Computed values

- Ga2SeS2 (I41md): r²SCAN+rVV10 vibrational free energy (50 K) 38 meV/atom, vibrational free energy (100 K) 34 meV/atom, vibrational free energy (200 K) 16 meV/atom, vibrational free energy (298 K) -12 meV/atom, vibrational free energy (600 K) -138 meV/atom, vibrational free energy (1000 K) -364 meV/atom
- MgCuP (Pnma): r²SCAN vibrational free energy (50 K) 38 meV/atom, vibrational free energy (100 K) 35 meV/atom, vibrational free energy (200 K) 20 meV/atom, vibrational free energy (298 K) -6 meV/atom, vibrational free energy (600 K) -125 meV/atom, vibrational free energy (1000 K) -343 meV/atom
- Sc4As3S (Cmmm): r²SCAN vibrational free energy (50 K) 36 meV/atom, vibrational free energy (100 K) 34 meV/atom, vibrational free energy (200 K) 19 meV/atom, vibrational free energy (298 K) -5 meV/atom, vibrational free energy (600 K) -124 meV/atom, vibrational free energy (1000 K) -340 meV/atom
- Ba$_2$Pd(PO$_4$)$_2$ (C2/m): r²SCAN vibrational free energy (50 K) 80 meV/atom, vibrational free energy (100 K) 78 meV/atom, vibrational free energy (200 K) 67 meV/atom, vibrational free energy (298 K) 49 meV/atom, vibrational free energy (600 K) -40 meV/atom, vibrational free energy (1000 K) -210 meV/atom
- Ba$_3$ZrSn$_2$O$_9$ (P$\bar{3}$m1): r²SCAN vibrational free energy (50 K) 54 meV/atom, vibrational free energy (100 K) 52 meV/atom, vibrational free energy (200 K) 40 meV/atom, vibrational free energy (298 K) 20 meV/atom, vibrational free energy (600 K) -82 meV/atom, vibrational free energy (1000 K) -273 meV/atom
- BaTiO$_3$ (C2/c): r²SCAN vibrational free energy (50 K) 60 meV/atom, vibrational free energy (100 K) 57 meV/atom, vibrational free energy (200 K) 45 meV/atom, vibrational free energy (298 K) 25 meV/atom, vibrational free energy (600 K) -74 meV/atom, vibrational free energy (1000 K) -261 meV/atom
- Ba$_3$Si$_2$As$_4$ (C2/c): r²SCAN+rVV10 vibrational free energy (50 K) 29 meV/atom, vibrational free energy (100 K) 23 meV/atom, vibrational free energy (200 K) 0.0 meV/atom, vibrational free energy (298 K) -35 meV/atom, vibrational free energy (600 K) -182 meV/atom, vibrational free energy (1000 K) -437 meV/atom
- ZrTi2Ni9 (R-3m): r²SCAN vibrational free energy (50 K) 38 meV/atom, vibrational free energy (100 K) 36 meV/atom, vibrational free energy (200 K) 23 meV/atom, vibrational free energy (298 K) -1 meV/atom, vibrational free energy (600 K) -115 meV/atom, vibrational free energy (1000 K) -326 meV/atom
- La$_2$CoHfO$_6$ (P2$_1$/c): r²SCAN+U vibrational free energy (50 K) 54 meV/atom, vibrational free energy (100 K) 52 meV/atom, vibrational free energy (200 K) 40 meV/atom, vibrational free energy (298 K) 20 meV/atom, vibrational free energy (600 K) -80 meV/atom, vibrational free energy (1000 K) -270 meV/atom
- InTaO$_4$ (C2/m): r²SCAN vibrational free energy (50 K) 67 meV/atom, vibrational free energy (100 K) 65 meV/atom, vibrational free energy (200 K) 55 meV/atom, vibrational free energy (298 K) 37 meV/atom, vibrational free energy (600 K) -53 meV/atom, vibrational free energy (1000 K) -227 meV/atom
- Ca$_3$Ga$_2$P$_4$ (Pnnm): r²SCAN vibrational free energy (50 K) 38 meV/atom, vibrational free energy (100 K) 36 meV/atom, vibrational free energy (200 K) 21 meV/atom, vibrational free energy (298 K) -4 meV/atom, vibrational free energy (600 K) -121 meV/atom, vibrational free energy (1000 K) -336 meV/atom
- YFeCo3B (P6/mmm): r²SCAN vibrational free energy (50 K) 44 meV/atom, vibrational free energy (100 K) 42 meV/atom, vibrational free energy (200 K) 29 meV/atom, vibrational free energy (298 K) 6 meV/atom, vibrational free energy (600 K) -106 meV/atom, vibrational free energy (1000 K) -311 meV/atom
- Ca2GeB2O7 (P-421m): r²SCAN vibrational free energy (50 K) 92 meV/atom, vibrational free energy (100 K) 91 meV/atom, vibrational free energy (200 K) 86 meV/atom, vibrational free energy (298 K) 74 meV/atom, vibrational free energy (600 K) 8 meV/atom, vibrational free energy (1000 K) -131 meV/atom
- Pd5AgP (P4/mmm): r²SCAN vibrational free energy (50 K) 28 meV/atom, vibrational free energy (100 K) 24 meV/atom, vibrational free energy (200 K) 3 meV/atom, vibrational free energy (298 K) -29 meV/atom, vibrational free energy (600 K) -170 meV/atom, vibrational free energy (1000 K) -417 meV/atom
- NiCr$_3$(SO$_4$)$_6$ (R3): r²SCAN+U vibrational free energy (50 K) 96 meV/atom, vibrational free energy (100 K) 94 meV/atom, vibrational free energy (200 K) 87 meV/atom, vibrational free energy (298 K) 74 meV/atom, vibrational free energy (600 K) 3 meV/atom, vibrational free energy (1000 K) -142 meV/atom
- CuSbTe$_2$ (Pnma): r²SCAN+rVV10 vibrational free energy (50 K) 19 meV/atom, vibrational free energy (100 K) 11 meV/atom, vibrational free energy (200 K) -19 meV/atom, vibrational free energy (298 K) -60 meV/atom, vibrational free energy (600 K) -230 meV/atom, vibrational free energy (1000 K) -516 meV/atom
- Li$_2$UO$_4$ (Pnma): r²SCAN vibrational free energy (50 K) 64 meV/atom, vibrational free energy (100 K) 62 meV/atom, vibrational free energy (200 K) 53 meV/atom, vibrational free energy (298 K) 36 meV/atom, vibrational free energy (600 K) -52 meV/atom, vibrational free energy (1000 K) -224 meV/atom
- Ba2GeSe4 (Ama2): r²SCAN+rVV10 vibrational free energy (50 K) 22 meV/atom, vibrational free energy (100 K) 15 meV/atom, vibrational free energy (200 K) -13 meV/atom, vibrational free energy (298 K) -52 meV/atom, vibrational free energy (600 K) -216 meV/atom, vibrational free energy (1000 K) -493 meV/atom
- Rb$_2$Ni(SO$_4$)$_2$·6H$_2$O Tutton salt: r²SCAN+U vibrational free energy (50 K) 172 meV/atom, vibrational free energy (100 K) 170 meV/atom, vibrational free energy (200 K) 161 meV/atom, vibrational free energy (298 K) 147 meV/atom, vibrational free energy (600 K) 79 meV/atom, vibrational free energy (1000 K) -55 meV/atom
- NiIrF$_6$ (P$\bar{3}$1c): r²SCAN+U vibrational free energy (50 K) 56 meV/atom, vibrational free energy (100 K) 54 meV/atom, vibrational free energy (200 K) 43 meV/atom, vibrational free energy (298 K) 24 meV/atom, vibrational free energy (600 K) -73 meV/atom, vibrational free energy (1000 K) -259 meV/atom
- Gd3Al5O12 (Ia-3d): r²SCAN vibrational free energy (50 K) 78 meV/atom, vibrational free energy (100 K) 77 meV/atom, vibrational free energy (200 K) 71 meV/atom, vibrational free energy (298 K) 58 meV/atom, vibrational free energy (600 K) -14 meV/atom, vibrational free energy (1000 K) -164 meV/atom
- Gd$_5$In$_3$O (I4/mcm): r²SCAN vibrational free energy (50 K) 21 meV/atom, vibrational free energy (100 K) 14 meV/atom, vibrational free energy (200 K) -14 meV/atom, vibrational free energy (298 K) -54 meV/atom, vibrational free energy (600 K) -219 meV/atom, vibrational free energy (1000 K) -499 meV/atom
- CsRe(H3PO4)(HPO4)2 (P-1): r²SCAN vibrational free energy (50 K) 136 meV/atom, vibrational free energy (100 K) 134 meV/atom, vibrational free energy (200 K) 125 meV/atom, vibrational free energy (298 K) 111 meV/atom, vibrational free energy (600 K) 41 meV/atom, vibrational free energy (1000 K) -98 meV/atom
- CaMoO$_4$ (I4$_1$/amd): r²SCAN vibrational free energy (50 K) 68 meV/atom, vibrational free energy (100 K) 66 meV/atom, vibrational free energy (200 K) 54 meV/atom, vibrational free energy (298 K) 35 meV/atom, vibrational free energy (600 K) -61 meV/atom, vibrational free energy (1000 K) -241 meV/atom